First-principles data

## HfIr3 (Pm-3m, #221)
r²SCAN results
rigidity modulus: 167 GPa
E-modulus: 423 GPa